Calculated properties

Task: estimate the HSE result for C(P) in CuPt-ordered In₂AsP.
Answer: acceptor ionization energy (0/-1) 0.02 eV and (0/-1) acceptor level below the conduction band 0.81 eV

Task: estimate the rMS-RPBEl result for a CaAu₂In₂(100) slab (I4/mmm, #139) (film 8.6 angstroms in thickness).
Answer: electronic density of states near the Fermi level (within about 0.2 eV) 0.592 states/eV per atom